{"formula": "Cs2YMg3F12", "sg": "R-3m", "xc": "r2SCAN meta-GGA", "product of resistivity and electron mean free path along the least favourable axis [×10⁻¹⁶ Ω m²]": 620, "transport spin polarization [%]": -100}